DFT results

| Crystal | Space group | Functional | Result |
|---|---|---|---|
| Zn2Ge3O8 | P4_332, no. 212 | r2SCAN0 | volume of the unit cell (Z = 4) 543.4 Å³; volume per atom 10.45 Å³ |
| Li2H6S3O | Cm | SevenNet-0+D3(BJ) (machine-learned potential) | unit-cell volume 328.1 Å³; number of atoms in the cell 24 |
| ZnBeC8O8N12H20Cl4 | P-1 | HSE06+D3 | unit-cell volume 541.1 Å³; number of atoms in the cell 54 |
| Fe2Co2N | P4/mmm | DFT-PBE | cell volume V (Z = 1) 52.82 Å³ |
| Cu2HgSiSeTe3 | Cm, no. 8 | MACE-MPA-0 (machine-learned potential) | unit-cell volume 442.5 Å³; number of atoms in the cell 16; volume per atom 27.66 Å³ |
| TlRuO4 | P2, no. 3 | DFT-r2SCAN | conventional cell volume 537.6 Å³; number of formula units Z 7 |
| AuInSe2 | P3m1, no. 156 | DFT-r2SCAN | volume of the conventional unit cell (4 atoms) 114.8 Å³ |
| 2H-SnS2 | P-3m1, no. 164 | MACE-MPA-0+D3(BJ) (machine-learned potential) | unit-cell volume 66.60 Å³; number of atoms in the cell 3; volume per atom 22.20 Å³ |
| Zr2TaSe2S3Te | Cm | vdW-DF3-opt1 | unit cell volume 418.3 Å³; number of atoms in the cell 18 |
| MgHg3SeTe3 | R3m, no. 160 | DFT-r2SCAN | unit cell volume (hexagonal axes) 800.2 Å³; number of atoms in the cell 24 |
| Ge | Ia-3 | DFT-PBEsol | cell volume (16 atoms) 334.1 Å³; volume per atom 20.88 Å³ |
| Ba2CaB2Se5S | P1, no. 1 | DFT-PBEsol | conventional cell volume 285.4 Å³; number of formula units Z 1 |
| VHf2Se2S4 | C2/m, no. 12 | r2SCAN+rVV10 | cell volume (Z = 2) 394.0 Å³ |
| SrZnF4 | I4_1/a, no. 88 | DFT-PBEsol | cell volume 342.9 Å³; number of formula units Z 4; volume per atom 14.29 Å³ |
| KLi2BN2 | I4/mmm, no. 139 | DFT-HSE06 | cell volume V (Z = 2) 139.8 Å³ |
| MgZrPd2 | Fm-3m, no. 225 | DFT-PBEsol | cell volume V 271.4 Å³; number of formula units Z 4 |
| PbSiC2 | P3m1, no. 156 | DFT-r2SCAN | conventional cell volume 56.27 Å³; number of atoms in the cell 4 |
| Sc5AgSe6S2 | R3m, no. 160 | DFT-PBEsol | conventional cell volume (hexagonal axes, Z = 3) 993.8 Å³ |
| L12 PdAu3 | - | EAM (force field) | unit cell volume 65.57 Å³; number of atoms in the cell 4 |
| Hf2Zr2TiO10 | R3m | CHGNet 0.3.0 (machine-learned potential) | volume of the conventional unit cell (hexagonal axes) 486.0 Å³; number of formula units Z 3 |
| Mn3CoNi4Al8 | I4/mmm | rVV10 | volume of the unit cell (32 atoms) 395.3 Å³ |
| ZnAl6SiN8 | Pm | MACE-MPA-0+D3(BJ) (machine-learned potential) | cell volume (16 atoms) 167.2 Å³ |
| Ga2Al3As5 | R3m | PET-OMat-S+D3(BJ) (machine-learned potential) | conventional cell volume (hexagonal axes) 685.3 Å³; number of formula units Z 3 |
| LiTiS2 | P6_3/mmc, no. 194 | DFT-r2SCAN | volume of the unit cell 127.8 Å³; number of atoms in the cell 8 |
| Cs3Cu2Br5 | P2_1/m, no. 11 | r2SCAN+rVV10 | cell volume 706.2 Å³; number of atoms in the cell 20 |
| CuSn2P2 | R-3m | DFT-PBE | unit cell volume (hexagonal axes, 15 atoms) 306.6 Å³; volume per atom 20.44 Å³ |
| IrNiPd4 | Amm2, no. 38 | MACE-MPA-0 (machine-learned potential) | cell volume 174.6 Å³; number of atoms in the cell 12 |
| NbCrP | Pnma, no. 62 | DFT-PBE | cell volume V (12 atoms) 163.6 Å³; volume per atom 13.63 Å³ |
| Ti2Ir6B | Fm-3m, no. 225 | BEEF-vdW | unit-cell volume 505.6 Å³; number of atoms in the cell 36 |
| rock-salt LaO | Fm-3m, no. 225 | DFT-PBE | cell volume 137.6 Å³; number of formula units Z 4 |
| ThTeF2 | Pmmn | SevenNet-0 (machine-learned potential) | unit-cell volume 158.4 Å³; number of formula units Z 2 |
| MnCo3 | P4/mmm | revPBE | unit cell volume 47.73 Å³; number of atoms in the cell 4 |